Calculated properties

At the r2SCAN+D3(BJ) level, PdTeI2 (P21/m) (remark: doubtful: this method may have relaxed the cell to another structure than the given one) shows a mean interlayer d-spacing of 8.729 angstrom.